xenotime-type LuPO₄ (at T = 300 K) was studied in r²SCAN, where its intragrain lattice thermal conductivity along a for a grain size of 100 nm equals 7.8 W/(m·K), its phonon thermal conductivity in the b direction inside one 100 nm grain equals 7.8 W/(m·K) and its intragrain lattice thermal conductivity along c for a grain size of 100 nm equals 9.6 W/(m·K). Within r2SCAN+rVV10, PdBr2 (C2/c) (at 600 K) is found to have an intragrain lattice thermal conductivity along a for a grain size of 100 nm of 0.35 W/(m·K), a phonon thermal conductivity in the b direction inside one 100 nm grain of 0.31 W/(m·K) and an intragrain lattice thermal conductivity along c for a grain size of 100 nm of 1.7 W/(m·K). Within r²SCAN, trigonal PbB₂O₃F₂ (#157) (at T = 600 K) is found to have an intragrain lattice thermal conductivity along a for a grain size of 100 nm of 4.6 W/(m·K), a phonon thermal conductivity in the b direction inside one 100 nm grain of 4.6 W/(m·K) and an intragrain lattice thermal conductivity along c for a grain size of 100 nm of 1.2 W/(m·K). Within r²SCAN, trigonal SrAlGeH (#156) (at T = 300 K) is found to have an intragrain lattice thermal conductivity along a for a grain size of 100 nm of 6.8 W/(m·K), a phonon thermal conductivity in the b direction inside one 100 nm grain of 6.8 W/(m·K) and an intragrain lattice thermal conductivity along c for a grain size of 100 nm of 4.5 W/(m·K). Within r²SCAN, tetragonal ScIn(PO₄)₂ (#119) (at T = 300 K) is found to have an intragrain lattice thermal conductivity along a for a grain size of 100 nm of 6.2 W/(m·K), a phonon thermal conductivity in the b direction inside one 100 nm grain of 6.2 W/(m·K) and an intragrain lattice thermal conductivity along c for a grain size of 100 nm of 7.9 W/(m·K). tetragonal ordered Sr₀.₅Ca₀.₅F₂ (#123) (at T = 600 K) was studied in r²SCAN, where its intragrain lattice thermal conductivity along a for a grain size of 100 nm equals 2.6 W/(m·K), its phonon thermal conductivity in the b direction inside one 100 nm grain equals 2.6 W/(m·K) and its intragrain lattice thermal conductivity along c for a grain size of 100 nm equals 2.1 W/(m·K). Within r2SCAN+U, BaCoV2O8 (P-3) (at 300 K) is found to have an intragrain lattice thermal conductivity along a for a grain size of 100 nm of 2.5 W/(m·K), a phonon thermal conductivity in the b direction inside one 100 nm grain of 2.5 W/(m·K) and an intragrain lattice thermal conductivity along c for a grain size of 100 nm of 1.5 W/(m·K). Zn5SeS4 (P3m1) (at 300 K) was studied in r²SCAN, where its intragrain lattice thermal conductivity along a for a grain size of 100 nm equals 7.7 W/(m·K), its phonon thermal conductivity in the b direction inside one 100 nm grain equals 7.7 W/(m·K) and its intragrain lattice thermal conductivity along c for a grain size of 100 nm equals 3.8 W/(m·K). Ba2SiS4 (Pnma) (at 300 K) was studied in r2SCAN+rVV10, where its intragrain lattice thermal conductivity along a for a grain size of 100 nm equals 0.50 W/(m·K), its phonon thermal conductivity in the b direction inside one 100 nm grain equals 0.57 W/(m·K) and its intragrain lattice thermal conductivity along c for a grain size of 100 nm equals 0.37 W/(m·K). tetragonal indium tin sulfide (In₂SnS) (#122) (at T = 600 K) was studied in r2SCAN+rVV10, where its intragrain lattice thermal conductivity along a for a grain size of 100 nm equals 1.2 W/(m·K), its phonon thermal conductivity in the b direction inside one 100 nm grain equals 1.2 W/(m·K) and its intragrain lattice thermal conductivity along c for a grain size of 100 nm equals 1.2 W/(m·K). tetragonal lanthanum silver molybdenum oxide (LaAgMo₂O₈) (#82) (at T = 600 K) was studied in r²SCAN, where its intragrain lattice thermal conductivity along a for a grain size of 100 nm equals 1.1 W/(m·K), its phonon thermal conductivity in the b direction inside one 100 nm grain equals 1.1 W/(m·K) and its intragrain lattice thermal conductivity along c for a grain size of 100 nm equals 1.0 W/(m·K). Within r²SCAN, orthorhombic strontium indium aluminum oxide (Sr₂InAlO₅) (#36) (at T = 600 K) is found to have an intragrain lattice thermal conductivity along a for a grain size of 100 nm of 3.7 W/(m·K), a phonon thermal conductivity in the b direction inside one 100 nm grain of 1.3 W/(m·K) and an intragrain lattice thermal conductivity along c for a grain size of 100 nm of 1.5 W/(m·K). PbIn2S4 (Pnma) (at 300 K) was studied in r²SCAN, where its intragrain lattice thermal conductivity along a for a grain size of 100 nm equals 0.51 W/(m·K), its phonon thermal conductivity in the b direction inside one 100 nm grain equals 1.1 W/(m·K) and its intragrain lattice thermal conductivity along c for a grain size of 100 nm equals 0.59 W/(m·K). Within r2SCAN+U, double perovskite Ca₂CrSbO₆ (at T = 600 K) is found to have an intragrain lattice thermal conductivity along a for a grain size of 100 nm of 3.2 W/(m·K), a phonon thermal conductivity in the b direction inside one 100 nm grain of 3.2 W/(m·K) and an intragrain lattice thermal conductivity along c for a grain size of 100 nm of 3.3 W/(m·K). monoclinic SnSeS (#12) (at T = 300 K) was studied in r2SCAN+rVV10, where its intragrain lattice thermal conductivity along a for a grain size of 100 nm equals 0.91 W/(m·K), its phonon thermal conductivity in the b direction inside one 100 nm grain equals 7.0 W/(m·K) and its intragrain lattice thermal conductivity along c for a grain size of 100 nm equals 7.0 W/(m·K). La(CN2)Cl (P21/m) (at 600 K) was studied in r²SCAN, where its intragrain lattice thermal conductivity along a for a grain size of 100 nm equals 2.0 W/(m·K), its phonon thermal conductivity in the b direction inside one 100 nm grain equals 1.8 W/(m·K) and its intragrain lattice thermal conductivity along c for a grain size of 100 nm equals 1.2 W/(m·K).